First-principles data

## Co9H in P63mc
r2SCAN results
total magnetic moment per formula unit: 15.67 μB

## HfCo8 in I4/mmm
r2SCAN results
magnetic moment per formula unit: 12.55 μB

## NiPdAuZn in Pmmm
WC results
magnetic moment: 0.37 μB per formula unit

## Na2Ba3C4N8 in P21/c
r2SCAN+rVV10 results
total spin moment per formula unit: 0.00 μB

## NaLa8LuSi6O26 in P3
r2SCAN results
magnetic moment: 0.00 μB/formula unit

## CoPtNi2 in P4mm
optB88-vdW results
remark: another spin order may be lower
total magnetic moment per formula unit: 3.28 μB

## LaPdAs in P63/mmc
r2SCAN+rVV10 results
magnetic moment per formula unit: 0.00 μB

## BaSi7N10 in Pc
r2SCAN results
net magnetic moment: 0.00 μB per formula unit

## V2S3Se in P-6m2
PBE+D3(BJ) results
remark: another spin order may be lower
magnetic moment: 1.56 μB/formula unit

## MnAl2B in Pmmn
r2SCAN results
total spin moment per formula unit: 0.00 μB

## Ba3Na4S5 in R-3m
r2SCAN+rVV10 results
magnetic moment: 0.00 μB per formula unit

## RhCr2O6 in P42/mnm
r2SCAN results
net moment: 3.00 μB/formula unit

## SnFeLaCaO6 in Pc
HSE06 results
net magnetic moment: 0.00 μB/formula unit

## Nb3RhS6 in P6322
LDA results
net moment per formula unit: 0.00 μB

## CoAgCsCl4 in P21/m
r2SCAN+U+rVV10 results
magnetic moment: 0.00 μB/formula unit

## FePt in Pmma
PBEsol results
magnetic moment: 3.14 μB per formula unit